Simulation summary

r²SCAN+rVV10 gives Tl₄MgU₃Te₈ (space group R3̄m) a spin polarisation of current of 100 %.
r²SCAN+U gives Ni3O4 (space group C2/m) a spin polarisation of current of 100 %.
r²SCAN+rVV10 gives K2MnU2Se6 (space group C2/m) a spin polarisation of current of 100 %.
r²SCAN+U predicts that CrP₄O₁₂ (space group C2/c) has a spin polarisation of current of 100 %.